hexagonal Hf2Pt3Pd3 [P63/mmc], neutral Pt-on-Pd antisite (Pt(Pd)), periodic cell with 32 atoms / r²SCAN / density of electronic states g(E) within roughly 0.4 eV on either side of the Fermi level 0.163 states/eV per atom
tetragonal Ac3Cu2AmO8 [P4mm] / r²SCAN / magnitude of the spin contribution to the americium magnetic moment in the presence of SOC 4.90 μ_B / total spin moment M_spin with spin–orbit coupling (SOC) 5.28 μB per formula unit